Computed values

Ni₃Mo₂O₁₁Se [P1̄, #2] was studied in HSE06, where its optical dielectric constant equals 4.33, its refractive index (RI) equals 2.08, its refractive index anisotropy (Δn) equals 0.112, its below-gap reflectance equals 0.123 and its αel equals 25.2 Å³ per formula unit.
RhIrMn₃Se₈ [Cm, #8] (at 4 GPa) was studied in r2SCAN (remark: not the ground state), where its calculated band-gap energy equals 0.0 eV.
Within r2SCAN, VMgSe₂ [R3̄m, #166] is found to have a modulus of rigidity of 48 GPa and a tensile modulus of 118 GPa.
YbP₅ [P2₁/m, #11] was studied in r2SCAN, where its mean Bader charge on ytterbium atoms equals 1.65 e and its mean Bader charge on phosphorus atoms equals -0.33 e.
Within HSE06, Ti on Mg's site in amorphous MgAl2O4 (mean over sites) (remark: this method failed its lab check; a learned potential made the glass; only 3 of 6 sites gave a value) is found to have an effective Hubbard correlation energy U of the defect in the 0 charge state of 0.88 eV.
In2TiF6 [C2/m] (+3% shear strain between [001] and [010]) was studied in TPSSh, where its calculated minimum direct band gap equals 2.194 eV.
Ba2Tb2Co4O11 [P2] was studied in r2SCAN+U (remark: 4f moments left out), where its log-log slope of magnetic moment versus volume equals 0.45 and its bulk modulus equals 151 GPa.
Within r2SCAN+rVV10, Sn₂CaCs₃Br₉ [P3̄m1, #164] is found to have an energy spacing of the two uppermost valence bands of 1.76 eV.